Calculations on F-43m BeS(110) on I4/mmm XeF2(110) with r²SCAN+rVV10 with HSE06 band edges yield a valence band discontinuity ΔE_v (positive if higher in the film) of 0.783 eV and a conduction band discontinuity ΔE_c (positive if higher in the film) of 0.982 eV.

With r²SCAN+rVV10 with HSE06 band edges, we obtain for Pnma BaH2(001) on I-42d AgInS2(101) a valence band discontinuity ΔE_v (positive if higher in the film) of -0.33 eV and a conduction band discontinuity ΔE_c (positive if higher in the film) of 2.10 eV.

Calculations on the titanium dioxide (110) (P42/mnm)/cubic indium phosphide (110) interface with r²SCAN+rVV10 with HSE06 band edges yield a valence band discontinuity ΔE_v (positive if higher in the film) of -1.67 eV and a conduction band discontinuity ΔE_c (positive if higher in the film) of 0.32 eV.

With r²SCAN+rVV10 with HSE06 band edges, we obtain for P63/m Sr3GaN3(0001) on Fm-3m CdF2(111) a valence band discontinuity ΔE_v (positive if higher in the film) of 3.29 eV and a conduction band discontinuity ΔE_c (positive if higher in the film) of -0.512 eV.

With r²SCAN+rVV10 with HSE06 band edges, we obtain for the orthorhombic ruthenium diarsenide (101)/cubic ErNiSb(100) interface (remark: 4f levels left out) a valence band discontinuity ΔE_v (positive if higher in the film) of -0.24 eV and a conduction band discontinuity ΔE_c (positive if higher in the film) of 0.36 eV.